With r²SCAN, we obtain for 8H-SiC (evaluated at temperature T = 600 K) a κ_ph ∥ a of 150 W/(m K), a lattice contribution to the b-axis thermal conductivity of 150 W/(m K) and a κ_L,c of 99 W/(m K).
With PBEsol+SOC, we obtain for AlZnAuSc (space group F-43m, cubic) an average volume per atom of 16.5 Å³ per atom.